Calculated properties

Task: estimate the DFT-r2SCAN result for CuZn(SeO3)2 (P21/c).
Answer: magnetic moment 0.10 μB per atom